r2SCAN+D3(BJ) predicts that Ga$_3$P$_2$As in Imm2, No. 44 has a unit cell volume (12 atoms) of 252.3 Å³.

PBE gives TaWS in P4/nmm, No. 129 a unit cell volume of 106.4 Å³ and a number of formula units Z of 2.

r²SCAN predicts that KCu$_3$S$_2$ in C2/m, No. 12 has a unit cell volume (24 atoms) of 425.5 Å³.

PET-MAD-S 1.6 (machine-learned potential) predicts that AlGa3TiO8 in Cm has a unit cell volume of 283.2 Å³, a number of formula units Z of 2 and a volume per atom of 10.89 Å³.

PBEsol predicts that HgMg7S6Se2 in P3m1 has a unit cell volume of 380.3 Å³, a number of atoms in the cell of 16 and a volume per atom of 23.77 Å³.

r2SCAN+U predicts that Ba$_2$YCu$_2$CoO$_7$ in Pmmm, No. 47 has a unit cell volume of 173.7 Å³ and a number of atoms in the cell of 13.

PBEsol gives orthorhombic Ti$_3$Sn a unit cell volume (16 atoms) of 277.4 Å³.

PBEsol predicts that Fe$_5$Co$_2$Pt in R3m, No. 160 has a unit cell volume (hexagonal axes) of 280.8 Å³, a number of formula units Z of 3 and a volume per atom of 11.70 Å³.

SevenNet-l3i5 (machine-learned potential) gives TaIrRhZn in I-4m2 a unit cell volume of 120.9 Å³ and a number of atoms in the cell of 8.

PBEsol predicts that Fr$_2$Li$_3$I$_2$Br$_3$ in C2/m, No. 12 has a unit cell volume of 676.0 Å³ and a number of formula units Z of 2.

WC predicts that NaAlGeSe4 in I-4 has a unit cell volume of 370.2 Å³ and a number of formula units Z of 2.

PET-MAD-S 1.6 (machine-learned potential) predicts that Zr$_6$PdSe$_2$ in P$\bar{6}$2m, No. 189 has a unit cell volume of 180.8 Å³, a number of formula units Z of 1 and a volume per atom of 20.09 Å³.

PBEsol predicts that CaScP in P4/nmm, No. 129 has a unit cell volume of 127.9 Å³ and a number of atoms in the cell of 6.

MACE-MPA-0 (machine-learned potential) predicts that TaNbFe$_4$In$_2$ in R$\bar{3}$m, No. 166 has a unit cell volume (hexagonal axes) of 356.1 Å³ and a number of atoms in the cell of 24.

r²SCAN predicts that LaBiMg6O9 in P-1 has a unit cell volume (34 atoms) of 400.2 Å³.

r²SCAN gives Cs$_2$BiF$_6$ in Fm$\bar{3}$m, No. 225 a unit cell volume (Z = 4) of 808.1 Å³.